Calculations on Ta2Sr3O8 (R-3m) with r2SCAN meta-GGA (remark: without LO-TO splitting) yield a highest optical phonon frequency at Γ of 902 cm⁻¹.

With r2SCAN meta-GGA, we obtain for Pd2Ca3P3 (Cmcm) a formation energy from the elements of -1.15 eV/atom.

With r2SCAN meta-GGA, we obtain for AgCo4La8 (C2/m) a number of 5d electrons per lanthanum atom in filled states of 2.3, a centre of gravity of the occupied La 5d states with respect to the Fermi energy of -1.51 eV, a number of 4f electrons per lanthanum atom in filled states of 0.2, a centre of gravity of the occupied La 4f states with respect to the Fermi energy of -1.47 eV, a number of 3d electrons per cobalt atom in filled states of 7.9 and a centre of gravity of the occupied Co 3d states with respect to the Fermi energy of -1.64 eV.

With r2SCAN meta-GGA, we obtain for NbCsO3 (P21/c) (at T = 300 K) a 50% thermal conductivity accumulation frequency of 45 cm⁻¹ and a 90% thermal conductivity accumulation frequency of 381 cm⁻¹.

Calculations on ZnCuYP2 (P3m1) (at T = 300 K) with r2SCAN meta-GGA yield a lattice thermal conductivity κL in the a direction of 7.2 W/mK, a lattice contribution to the b-axis thermal conductivity of 7.2 W/mK and a lattice thermal conductivity along the c axis of 3.0 W/mK.

Calculations on NaAlC2N4 (Pbcn) with r2SCAN meta-GGA yield an electron density-of-states effective mass of 1.1 m₀, an effective density of states for electrons at T = 300 K of 2.9e+19 cm^-3, a spacing of the two lowest CBs of 0.43 eV, an effective mass of holes of 2.9 m₀, a hole density-of-states effective mass of 6.8 m₀ and an effective DOS Nv (T = 300 K) of 4.4e+20 cm^-3.

Calculations on PtZrS3Se (Cm) with optB88-vdW yield a formation energy from the elements of -1.04 eV/atom.

Calculations on the Cr(Ti) defect in 1T-TiS2 (P-3m1) (1 of 9 replaced) with PBEsol+DMFT yield a largest persistent d-electron local moment in the paramagnet of 2.908 μ_B and a largest instantaneous d-electron local moment of 3.179 μ_B.

Calculations on N on Se's site in Ba2SeS (R-3m) with r2SCAN+rVV10 with HSE06 band edges yield a number of unpaired electrons (q = +1) of 2, a number of unpaired electrons (q = 0) of 1 and a number of unpaired electrons (q = -1) of 0.00.

With r2SCAN+U, we obtain for K2Co(SeO4)2·6H2O (P21/c) a second-order elastic constant C44 of 9.7 GPa, a second-order elastic constant C55 of 15.4 GPa, a second-order elastic constant C66 of 8.2 GPa, a second-order elastic constant C15 of -4.2 GPa, a second-order elastic constant C25 of 0.5 GPa and a second-order elastic constant C35 of -1.5 GPa.

Calculations on AlFeMn (I4mm) with r2SCAN meta-GGA yield a plasma energy of 5.81 eV, a Fermi velocity vF (rms) of 3.72 ×10⁵ m/s, a ρ·λ of 9.12 ×10⁻¹⁶ Ω m², a lowest plasma frequency ωp of 5.79 eV, a maximum plasma energy ħω_p of 5.82 eV and a ρλ product along the best axis of 8.30 ×10⁻¹⁶ Ω m².

Calculations on Cs2GeCl4 (I4/mmm) with r2SCAN+rVV10 yield a Ge NQCC (absolute value) of 0.129 MHz and a position of the highest-frequency peak in the germanium NQR spectrum of 0.021 MHz.